AM05 gives LaRhZnGe2 (space group I-4m2) a volume of 18 Å³/atom.